First-principles data

r2SCAN+rVV10 run on In2Sn2Te5 in C2/m finished: 11 component of the elastic stiffness tensor in Voigt notation = 43.2 GPa, 12 component of the elastic stiffness tensor in Voigt notation = 22.5 GPa, 13 component of the elastic stiffness tensor in Voigt notation = 23.4 GPa, 22 component of the elastic stiffness tensor in Voigt notation = 50.3 GPa, 23 component of the elastic stiffness tensor in Voigt notation = 16.7 GPa, 33 component of the elastic stiffness tensor in Voigt notation = 39.6 GPa
r2SCAN run on orthorhombic Al2CoLa in Cmcm finished: 44 component of the elastic stiffness tensor in Voigt notation = 53.4 GPa, 55 component of the elastic stiffness tensor in Voigt notation = 80.1 GPa, 66 component of the elastic stiffness tensor in Voigt notation = 45.9 GPa
r2SCAN+rVV10 run on orthorhombic silicon monosulfide in Cmc2_1 finished: 11 component of the elastic stiffness tensor in Voigt notation = 180 GPa, 12 component of the elastic stiffness tensor in Voigt notation = 15.0 GPa, 13 component of the elastic stiffness tensor in Voigt notation = 2.6 GPa, 22 component of the elastic stiffness tensor in Voigt notation = 26.1 GPa, 23 component of the elastic stiffness tensor in Voigt notation = 7.2 GPa, 33 component of the elastic stiffness tensor in Voigt notation = 102 GPa
r2SCAN+rVV10 and r2SCAN run on CrO3 in Ama2 finished: 11 component of the elastic stiffness tensor in Voigt notation = 110 GPa, 12 component of the elastic stiffness tensor in Voigt notation = 12.1 GPa, 13 component of the elastic stiffness tensor in Voigt notation = 9.7 GPa, 22 component of the elastic stiffness tensor in Voigt notation = 23.7 GPa, 23 component of the elastic stiffness tensor in Voigt notation = 14.2 GPa, 33 component of the elastic stiffness tensor in Voigt notation = 29.8 GPa
r2SCAN run on monoclinic BiPd4Mg in C2/m finished: 44 component of the elastic stiffness tensor in Voigt notation = 52.3 GPa, 55 component of the elastic stiffness tensor in Voigt notation = 21.6 GPa, 66 component of the elastic stiffness tensor in Voigt notation = 41.6 GPa, 15 component of the elastic stiffness tensor in Voigt notation = 6.4 GPa, 25 component of the elastic stiffness tensor in Voigt notation = 6.2 GPa, 35 component of the elastic stiffness tensor in Voigt notation = 3.0 GPa
r2SCAN run on tetragonal Pt4MgY2Si3 in P-4m2 finished: 11 component of the elastic stiffness tensor in Voigt notation = 213 GPa, 12 component of the elastic stiffness tensor in Voigt notation = 86.9 GPa, 13 component of the elastic stiffness tensor in Voigt notation = 132 GPa, 33 component of the elastic stiffness tensor in Voigt notation = 205 GPa, 44 component of the elastic stiffness tensor in Voigt notation = 58.3 GPa, 66 component of the elastic stiffness tensor in Voigt notation = 17.1 GPa
r2SCAN run on tetragonal PtIr4Sc5 in P4/mmm finished: 11 component of the elastic stiffness tensor in Voigt notation = 276 GPa, 12 component of the elastic stiffness tensor in Voigt notation = 97.1 GPa, 13 component of the elastic stiffness tensor in Voigt notation = 144 GPa, 33 component of the elastic stiffness tensor in Voigt notation = 236 GPa, 44 component of the elastic stiffness tensor in Voigt notation = 81.3 GPa, 66 component of the elastic stiffness tensor in Voigt notation = 74.7 GPa
r2SCAN run on tetragonal Al4Ag8La in I4/mmm finished: 11 component of the elastic stiffness tensor in Voigt notation = 171 GPa, 12 component of the elastic stiffness tensor in Voigt notation = 68.3 GPa, 13 component of the elastic stiffness tensor in Voigt notation = 58.0 GPa, 33 component of the elastic stiffness tensor in Voigt notation = 161 GPa, 44 component of the elastic stiffness tensor in Voigt notation = 17.6 GPa, 66 component of the elastic stiffness tensor in Voigt notation = 29.6 GPa
r2SCAN run on monoclinic In2ZnAg2S5 in Cm finished: 46 component of the elastic stiffness tensor in Voigt notation = -4.5 GPa
r2SCAN run on monoclinic Cu3KS2 in C2/m finished: 44 component of the elastic stiffness tensor in Voigt notation = 21.2 GPa, 55 component of the elastic stiffness tensor in Voigt notation = 18.4 GPa, 66 component of the elastic stiffness tensor in Voigt notation = 15.8 GPa, 15 component of the elastic stiffness tensor in Voigt notation = -4.3 GPa, 25 component of the elastic stiffness tensor in Voigt notation = 4.7 GPa, 35 component of the elastic stiffness tensor in Voigt notation = 4.5 GPa
r2SCAN run on arsenopyrite-type RuSbS finished: 44 component of the elastic stiffness tensor in Voigt notation = 86.1 GPa, 55 component of the elastic stiffness tensor in Voigt notation = 85.9 GPa, 66 component of the elastic stiffness tensor in Voigt notation = 106 GPa, 15 component of the elastic stiffness tensor in Voigt notation = 16.8 GPa, 25 component of the elastic stiffness tensor in Voigt notation = -17.6 GPa, 35 component of the elastic stiffness tensor in Voigt notation = -8.3 GPa
r2SCAN+rVV10 run on K2CeAg2Se4 in C2/m finished: 44 component of the elastic stiffness tensor in Voigt notation = 12.5 GPa, 55 component of the elastic stiffness tensor in Voigt notation = 17.6 GPa, 66 component of the elastic stiffness tensor in Voigt notation = 20.9 GPa, 15 component of the elastic stiffness tensor in Voigt notation = 0.5 GPa, 25 component of the elastic stiffness tensor in Voigt notation = -0.8 GPa, 35 component of the elastic stiffness tensor in Voigt notation = -0.6 GPa
r2SCAN+rVV10 run on Na3LaY2Se6 in C2/m finished: 11 component of the elastic stiffness tensor in Voigt notation = 93.2 GPa, 12 component of the elastic stiffness tensor in Voigt notation = 25.7 GPa, 13 component of the elastic stiffness tensor in Voigt notation = 22.9 GPa, 22 component of the elastic stiffness tensor in Voigt notation = 93.3 GPa, 23 component of the elastic stiffness tensor in Voigt notation = 23.0 GPa, 33 component of the elastic stiffness tensor in Voigt notation = 57.7 GPa
r2SCAN run on trigonal ordered Ba0.5Sr0.5SO4 in P-3m1 finished: 11 component of the elastic stiffness tensor in Voigt notation = 84.1 GPa, 12 component of the elastic stiffness tensor in Voigt notation = 42.1 GPa, 13 component of the elastic stiffness tensor in Voigt notation = 36.6 GPa, 33 component of the elastic stiffness tensor in Voigt notation = 79.1 GPa, 44 component of the elastic stiffness tensor in Voigt notation = 29.4 GPa, 14 component of the elastic stiffness tensor in Voigt notation = 14.1 GPa
r2SCAN+U run on trigonal SnFe2Ba3O9 in P-3m1 finished: 11 component of the elastic stiffness tensor in Voigt notation = 274 GPa, 12 component of the elastic stiffness tensor in Voigt notation = 84.8 GPa, 13 component of the elastic stiffness tensor in Voigt notation = 72.6 GPa, 33 component of the elastic stiffness tensor in Voigt notation = 286 GPa, 44 component of the elastic stiffness tensor in Voigt notation = 82.3 GPa, 14 component of the elastic stiffness tensor in Voigt notation = 15.7 GPa
r2SCAN+U run on triclinic CrMnLa2O6 in P-1 finished: 11 component of the elastic stiffness tensor in Voigt notation = 298 GPa, 12 component of the elastic stiffness tensor in Voigt notation = 122 GPa, 13 component of the elastic stiffness tensor in Voigt notation = 132 GPa, 22 component of the elastic stiffness tensor in Voigt notation = 230 GPa, 23 component of the elastic stiffness tensor in Voigt notation = 101 GPa, 33 component of the elastic stiffness tensor in Voigt notation = 295 GPa
r2SCAN run on MnNiSi2 in P21 finished: 44 component of the elastic stiffness tensor in Voigt notation = 112 GPa, 55 component of the elastic stiffness tensor in Voigt notation = 112 GPa, 66 component of the elastic stiffness tensor in Voigt notation = 110 GPa, 15 component of the elastic stiffness tensor in Voigt notation = 5.4 GPa, 25 component of the elastic stiffness tensor in Voigt notation = -13.5 GPa, 35 component of the elastic stiffness tensor in Voigt notation = -0.2 GPa
r2SCAN run on Hf2MoCo in P4/mmm finished: 11 component of the elastic stiffness tensor in Voigt notation = 234 GPa, 12 component of the elastic stiffness tensor in Voigt notation = 135 GPa, 13 component of the elastic stiffness tensor in Voigt notation = 98.8 GPa, 33 component of the elastic stiffness tensor in Voigt notation = 265 GPa, 44 component of the elastic stiffness tensor in Voigt notation = 65.0 GPa, 66 component of the elastic stiffness tensor in Voigt notation = 71.0 GPa
r2SCAN+U run on orthorhombic holmium orthoferrite finished: 44 component of the elastic stiffness tensor in Voigt notation = 88.9 GPa, 55 component of the elastic stiffness tensor in Voigt notation = 87.0 GPa, 66 component of the elastic stiffness tensor in Voigt notation = 122 GPa
r2SCAN run on tetragonal Ni3La2P4 in P-4m2 finished: 11 component of the elastic stiffness tensor in Voigt notation = 230 GPa, 12 component of the elastic stiffness tensor in Voigt notation = 81.9 GPa, 13 component of the elastic stiffness tensor in Voigt notation = 81.4 GPa, 33 component of the elastic stiffness tensor in Voigt notation = 193 GPa, 44 component of the elastic stiffness tensor in Voigt notation = 88.6 GPa, 66 component of the elastic stiffness tensor in Voigt notation = 78.1 GPa
r2SCAN run on orthorhombic SnIn2Pt2PdY3 in Amm2 finished: 44 component of the elastic stiffness tensor in Voigt notation = 52.3 GPa, 55 component of the elastic stiffness tensor in Voigt notation = 63.5 GPa, 66 component of the elastic stiffness tensor in Voigt notation = 61.2 GPa
r2SCAN run on Ag6ZnAl in P-6m2 finished: 11 component of the elastic stiffness tensor in Voigt notation = 149 GPa, 12 component of the elastic stiffness tensor in Voigt notation = 103 GPa, 13 component of the elastic stiffness tensor in Voigt notation = 72.7 GPa, 33 component of the elastic stiffness tensor in Voigt notation = 173 GPa, 44 component of the elastic stiffness tensor in Voigt notation = 18.2 GPa
r2SCAN run on monoclinic Hf4S in P2/c finished: 11 component of the elastic stiffness tensor in Voigt notation = 200 GPa, 12 component of the elastic stiffness tensor in Voigt notation = 80.2 GPa, 13 component of the elastic stiffness tensor in Voigt notation = 75.2 GPa, 22 component of the elastic stiffness tensor in Voigt notation = 222 GPa, 23 component of the elastic stiffness tensor in Voigt notation = 77.1 GPa, 33 component of the elastic stiffness tensor in Voigt notation = 210 GPa
r2SCAN run on rhombohedral Ga4Pd3Ir in R3 finished: 11 component of the elastic stiffness tensor in Voigt notation = 238 GPa, 12 component of the elastic stiffness tensor in Voigt notation = 127 GPa, 13 component of the elastic stiffness tensor in Voigt notation = 131 GPa, 33 component of the elastic stiffness tensor in Voigt notation = 248 GPa, 44 component of the elastic stiffness tensor in Voigt notation = 51.7 GPa, 14 component of the elastic stiffness tensor in Voigt notation = 2.3 GPa